vdW-DF3-opt2 run on CdZn3Se3Te (R3m) finished: cell volume V (hexagonal axes) = 617.2 Å³, number of atoms in the cell = 24, volume per atom = 25.72 Å³
PET-MAD-S 1.6 (machine-learned potential) run on BeZnTeSe (Cc) finished: cell volume (16 atoms) = 359.4 Å³, volume per atom = 22.46 Å³
HSE06 run on TiTa5Pt2 (P-4m2) finished: cell volume = 135.3 Å³, number of formula units Z = 1, volume per atom = 16.91 Å³
GGA-PBEsol run on LiNbCoAl (F-43m) finished: unit cell volume = 206.0 Å³, number of atoms in the cell = 16, volume per atom = 12.87 Å³
r²SCAN run on Fe5Ni6Ge (Immm) finished: cell volume V (Z = 2) = 271.6 Å³
r²SCAN run on CaMgTi2O6 (Pmn2_1) finished: unit-cell volume (Z = 2) = 210.9 Å³, volume per atom = 10.55 Å³
r²SCAN run on Pt2Si (I4/mmm) finished: cell volume V = 92.64 Å³, number of atoms in the cell = 6
EAM (force field) run on Zr2PtNi (P4/mmm) (remark: doubtful: it relaxed to a cell whose proportions differ from the given one's by over 8%) finished: unit cell volume (4 atoms) = 70.91 Å³
GGA-PBEsol run on SrCaSn4 (P2/m) finished: unit-cell volume = 184.0 Å³, number of atoms in the cell = 6
r2SCAN+rVV10 run on BiRh3S6 (Pca2_1) finished: unit cell volume (80 atoms) = 1460 Å³, volume per atom = 18.25 Å³
r²SCAN run on NpSbTe (P4/nmm) finished: conventional cell volume (6 atoms) = 177.2 Å³, volume per atom = 29.53 Å³
MACE-MPA-0 (machine-learned potential) run on Ta5VPt2 (P-4m2) finished: cell volume = 134.1 Å³, number of atoms in the cell = 8, volume per atom = 16.76 Å³